Computed values

KTl (R-3), no spin by r2SCAN → ρ_calc 4.73 g/cm3, cohesive energy Ec 1.56 eV atom⁻¹, D(EF) 0.431 per eV per atom